Computed values

We ran r2SCAN+rVV10 on PbMgCd$_4$O$_2$(OH)$_6$F$_4$ (space group Pm) and found that its D$_{calc}$ is 5.77 g/cm³, its E$_{compound}$ − E$_{competing}$ phases is 13 meV per atom and its cohesion energy is 3.78 eV atom⁻¹.
We ran r²SCAN on LaNiGa intermetallic (space group C2/m) and found that its D$_{calc}$ is 7.241 g/cm³, its nearest-neighbor distance averaged over all atoms is 2.649 Å, its a-axis lattice constant is 10.79 Å, its unit-cell edge length b is 4.078 Å, its c-axis lattice parameter is 6.984 Å and its ∠(a, c) of the conventional cell is 127.0 deg.
We ran r²SCAN on LaV3SiBi (space group Amm2) and found that its D$_{calc}$ is 7.09 g/cm³, its E$_{compound}$ − E$_{competing}$ phases is 170 meV per atom, its cohesion energy is 4.76 eV atom⁻¹ and its DOS at the Fermi level is 0.58 per eV per atom.
When the tin telluride Sn$_7$Te$_{10}$ (space group R-3m) is calculated with r2SCAN+rVV10, the D$_{calc}$ is 6.49 g/cm³.
We ran r2SCAN+rVV10 on LaCeH$_2$Br$_4$ (space group P-6m2) and found that its D$_{calc}$ is 4.99 g/cm³.
We ran r2SCAN+rVV10 on the cesium barium germanide CsBa$_4$Ge$_3$ (space group I4/mcm) and found that its D$_{calc}$ is 4.86 g/cm³, its E$_{compound}$ − E$_{competing}$ phases is 100 meV per atom, its cohesion energy is 3.25 eV atom⁻¹ and its DOS at the Fermi level is 0.53 per eV per atom.
We ran r2SCAN+U on LTT Pr$_2$NiO$_4$ and found that its D$_{calc}$ is 7.17 g/cm³ and its E$_{compound}$ − E$_{competing}$ phases is 10 meV per atom.
When Ga2IrO5 (space group C2/m) is calculated with r²SCAN, the D$_{calc}$ is 8.23 g/cm³, the E$_{compound}$ − E$_{competing}$ phases is 82 meV per atom, the cohesion energy is 4.95 eV atom⁻¹ and the DOS at the Fermi level is 0.14 per eV per atom.
We ran r²SCAN on amorphous Ni$_{57}$Si$_8$Zr$_{35}$ (remark: a learned potential made the glass) and found that its material density is 7.64 g/cm³.
We ran r2SCAN+rVV10 on MgGa$_2$H$_2$F$_6$ (space group P-3m1) and found that its D$_{calc}$ is 3.01 g/cm³, its E$_{compound}$ − E$_{competing}$ phases is 82 meV per atom and its cohesion energy is 4.01 eV atom⁻¹.
When CsHg$_3$Bi intermetallic (space group Cmcm) is calculated with r2SCAN+rVV10, the D$_{calc}$ is 9.52 g/cm³, the E$_{compound}$ − E$_{competing}$ phases is 10 meV per atom, the cohesion energy is 1.34 eV atom⁻¹ and the DOS at the Fermi level is 0.34 per eV per atom.
When Y$_2$Au intermetallic (space group Pnma) is calculated with r²SCAN, the D$_{calc}$ is 7.85 g/cm³, the E$_{compound}$ − E$_{competing}$ phases is -47 meV per atom, the cohesion energy is 4.60 eV atom⁻¹ and the DOS at the Fermi level is 0.84 per eV per atom.